Computed values

[GGA-PBEsol] rhombohedral Cd1 S2 Se3 Zn4 (space group R3m): bulk modulus B0 = 66 GPa
[r2SCAN+U] triclinic Ca2 Cl2 Co1 O10 Te4 (space group P-1): magnitude of the Co quadrupole coupling constant = 91.5 MHz, maximum cobalt nuclear quadrupole resonance (NQR) frequency = 18.8 MHz, electric field gradient Vzz at Cl = 4.17 ×10²¹ V/m², EFG asymmetry parameter η at the Cl site = 0.65, magnitude of the Cl quadrupole coupling constant = 8.24 MHz, maximum chlorine nuclear quadrupole resonance (NQR) frequency = 4.40 MHz
[r²SCAN] orthorhombic Au2 In8 Rh3 (space group Cmmm): position of the reflectivity dip = 510 nm, reflectance at the local minimum of the reflection spectrum = 48 %
[r2SCAN+U+rVV10] monoclinic Ag3 Br8 Mn2 (space group C2/m): per-atom electron population of the occupied Ag(4d) states = 9.8, band center ε_4d − EF of occupied Ag states = -2.67 eV, per-atom electron population of the occupied Mn(3d) states = 5.2, band center ε_3d − EF of occupied Mn states = -3.55 eV, per-atom electron population of the occupied Br(4p) states = 5.5, band center ε_4p − EF of occupied Br states = -2.46 eV